1. AgNO3 (space group R-3c): HSE06 cell volume V (hexagonal axes, Z = 6) 415.6 Å³